DFT results

CaAuSi (space group Imm2) by r2SCAN => density 7.33 g/cm³, energy above competing phases -9 meV/atom, cohesive energy 4.14 eV/atom, states at Fermi level 0.29 per eV per atom